Simulation summary

Calculations on AgAu$_{5}$Zn$_{3}$ [P6$_{3}$/mcm] with DFT-r2SCAN yield a principal component of the electric field gradient at the silver site of -3.27 ×10²¹ V/m², a quadrupole asymmetry parameter for silver of 0.00, a principal component of the electric field gradient at the zinc site of 3.19 ×10²¹ V/m², a quadrupole asymmetry parameter for zinc of 0.17, a magnitude of the Zn quadrupole coupling constant of 9.42 MHz and a highest Zn NQR frequency of 2.81 MHz.
Calculations on ordered Mg$_{0.5}$Zn$_{0.5}$ [Pnma] with DFT-r2SCAN yield a principal component of the electric field gradient at the magnesium site of 0.66 ×10²¹ V/m², a quadrupole asymmetry parameter for magnesium of 0.48, a magnitude of the Mg quadrupole coupling constant of 3.19 MHz, a highest Mg NQR frequency of 0.920 MHz, a principal component of the electric field gradient at the zinc site of 3.95 ×10²¹ V/m² and a quadrupole asymmetry parameter for zinc of 0.39.